Calculated properties

Formula & Space group & System & Theory & Remark & Result \\
\hline
Zn-Pb compound Zn2Pb & No. 225 & - & DFT (r2SCAN) & - & density of states within about 0.2 eV of the Fermi level 0.259 states/eV per atom; mean Fermi velocity 11.35 10⁵ m/s \\
lithium platinum zinc germanide Li4PtZnGe2 & No. 160 & - & DFT (r2SCAN) & - & net magnetic moment 0.00 μB/atom \\
potassium copper phosphide K3Cu3P2 & No. 166 & - & an optimally tuned hybrid (PBE-based) & - & tuned share of exact exchange at short range 23.2 %; spread of the Wannier function that it's tuned on 3.30 Å² \\
lithium thorium arsenide Li2ThAs2 & No. 164 & - & HSE06+D3 & - & theoretical band gap 1.37 eV \\
strontium iron selenide Sr7Fe2Se10 & No. 12 & - & DFT (r2SCAN) & - & theoretical least direct gap 0.64 eV \\
Rh2BiAs & Pmn21 & - & DFT (r2SCAN) & - & logarithmic mean energy of the phonons that couple in r2SCAN 10.6 meV; London penetration depth without defects in r2SCAN 81 nm; coherence length without defects in r2SCAN 253 nm; spread of the superconducting gap over the Fermi surface in r2SCAN 54 %; product of λ and the phonons' mean square energy in r2SCAN 100 meV² \\
magnesium chromium oxide MgCr2O7 & No. 5 & - & DFT-PBE & - & volume 33.2 Å³/atom \\
Cs4ZrTe3Se & No. 11 & - & an independent-particle absorption spectrum (r²SCAN+rVV10, shifted to HSE06's gap) & - & birefringence at 589 nm 0.112; refractive index at 589 nm 2.33; theoretical height of the onset of absorption above the band gap 0.09 eV \\
gallium aluminum carbide Ga2Al2C3 & No. 216 & - & DFT (r2SCAN) & - & theoretical band gap 1.37 eV \\
lead lutetium iodide PbLu2I2 & No. 164 & - & optB86b-vdW & - & formation energy -0.90 eV/atom \\
hexagonal Na3P & No. 194 & -1% equibiaxial strain in (0001) & PET-MAD-S 1.6 (machine-learned potential) & without LO-TO splitting & highest zone-center phonon frequency 253 cm-1 \\
cobalt nickel telluride CoNiTe4 & No. 164 & 1:1 superlattice & DFT (r2SCAN) & doubtful: it includes the strain energy of another functional's geometry & formation energy -0.20 eV/atom \\